Simulation summary

Within r²SCAN+DMFT at 600 K with a fixed double counting, B2 AlCo (double counting: fixed, bands: r2scan, kelvin: 600) is found to have a magnetic ions' share of the states at the poorer edge of the gap by DMFT, taken as 0 if there is no gap or a wide band sets it of 0.00 % and an electronic heat capacity coefficient by DMFT of 1.8 mJ/(mol K²).

BaAgSF (P4/nmm) was studied in r2SCAN meta-GGA, where its vibrational entropy (50 K) equals 24.8 J/(mol K), its vibrational entropy (100 K) equals 61.6 J/(mol K), its vibrational entropy (200 K) equals 117.2 J/(mol K), its vibrational entropy (298 K) equals 154.0 J/(mol K), its vibrational entropy (600 K) equals 222.0 J/(mol K) and its vibrational entropy (1000 K) equals 272.4 J/(mol K).